Task: estimate the r2SCAN+rVV10 result for Ca4AuBiO (I4mm) (remark: metallic, and in good metals electrons carry most of the heat).
Answer: K/μ 2.16, P-wave velocity V_P 3.77 km s⁻¹, transverse acoustic velocity 2.02 km s⁻¹, Debye velocity 2.25 km s⁻¹, Debye temperature θ_D 230 K and amorphous limit of the lattice thermal conductivity 0.51 W/m·K

Task: estimate the r2SCAN+U result for Sr6YFe(BO3)6 (R-3).
Answer: K/μ 1.82, P-wave velocity V_P 5.93 km s⁻¹, transverse acoustic velocity 3.34 km s⁻¹, Debye velocity 3.72 km s⁻¹, Debye temperature θ_D 479 K and amorphous limit of the lattice thermal conductivity 1.3 W/m·K

Task: estimate the r2SCAN+rVV10 result for C4H12N14O2 (P21/c).
Answer: K/μ 2.85, P-wave velocity V_P 4.14 km s⁻¹, transverse acoustic velocity 2.03 km s⁻¹, Debye velocity 2.28 km s⁻¹, Debye temperature θ_D 330 K and amorphous limit of the lattice thermal conductivity 1.1 W/m·K

Task: estimate the r2SCAN+rVV10 result for Li4Sr3Sb4 (Immm) (remark: metallic, and in good metals electrons carry most of the heat).
Answer: K/μ 1.26, P-wave velocity V_P 4.12 km s⁻¹, transverse acoustic velocity 2.56 km s⁻¹, Debye velocity 2.82 km s⁻¹, Debye temperature θ_D 284 K and amorphous limit of the lattice thermal conductivity 0.59 W/m·K